DFT results

Within DFT-r2SCAN, Na2PdC2 (P-3m1) is found to have a Fröhlich electron–LO-phonon coupling constant α for the conduction band of 0.75, a large electron polaron binding energy of 18.5 meV, a mode-averaged longitudinal polar-optical phonon energy of 24 meV, a high-frequency dielectric constant ε∞ used in the polaron model of 6.54 and a zero-frequency permittivity ε(0) used in polaron modelling of 10.6.